Calculated properties

CsNiCl3-type cesium cadmium tribromide by LAK => cell volume 355.0 Å³, number of atoms in the cell 10
BiSbS₂O₂ (Cmcm) by SOGGA => cell volume 421.8 Å³, number of atoms in the cell 24
MgZrSb₂ (P3̄m1) by GGA-PBEsol => cell volume (Z = 1) 99.04 Å³, volume per atom 24.76 Å³
TaNi₅ (P6̄2m) by optB86b-vdW => cell volume (Z = 1) 69.77 Å³
MnPd₄Cu₂Te (R3̄m) by r²SCAN => cell volume (hexagonal axes) 366.2 Å³, number of atoms in the cell 24, volume per atom 15.26 Å³
ZrHfTi₂O₈ (P1̄) by GGA-PBE => cell volume (12 atoms) 141.1 Å³
MnCo₃Ni₆ (P2₁/m) by PET-OMat-S (machine-learned potential) => cell volume (Z = 2) 221.1 Å³
MoAlB MAB phase by GGA-PBEsol => cell volume (12 atoms) 137.6 Å³
PbSi3C2Ge2 (Pm) by GGA-PBE => cell volume 280.2 Å³, number of atoms in the cell 16
In₃Al₂As₄Sb (Imm2) by HISS+SOC => cell volume 537.0 Å³, number of atoms in the cell 20, volume per atom 26.85 Å³
Sr₄Zn (I4/m) by r²SCAN => cell volume (10 atoms) 446.3 Å³, volume per atom 44.63 Å³
YRh₂Ge₂ (I4/mmm) by MACE-MPA-0 (machine-learned potential) => cell volume (Z = 2) 178.4 Å³
pyrite-type cobalt phosphosulphide by PBEsol+U => cell volume (12 atoms) 153.8 Å³, volume per atom 12.81 Å³
HfNbC₂ (R3̄m) by r²SCAN => cell volume (hexagonal axes, Z = 3) 141.8 Å³
Ta8V3CrIr4 (Pm-3m) by PET-OMat-S (machine-learned potential) => cell volume (16 atoms) 253.8 Å³
BaIn₂Te₄ (I422) by r2SCAN+rVV10 => cell volume 523.0 Å³, number of formula units Z 2
cubic barium zirconium oxide by TPSS => cell volume (5 atoms) 74.79 Å³
AgGaSnSe4 (I-4) by r2SCAN+rVV10 => cell volume (Z = 2) 370.7 Å³
Ra(PF6)2 (P-1) by r2SCAN+rVV10 => cell volume (Z = 2) 396.3 Å³
Ba₂BiNbO₆ (Amm2) by r²SCAN => cell volume 338.3 Å³, number of atoms in the cell 20
Sr₂Bi₂CuO₆ (Bi2201) (Cccm) by r2SCAN+rVV10 => cell volume 686.8 Å³, number of formula units Z 4
ScAgHfSe4 (Imma) by r²SCAN => cell volume 701.1 Å³, number of atoms in the cell 28, volume per atom 25.04 Å³
FeNbSe₄ (P6̄m2) by rev-vdW-DF2 => cell volume 121.9 Å³, number of formula units Z 1
In₆Sb₅N (P31m) by r²SCAN => cell volume (12 atoms) 370.9 Å³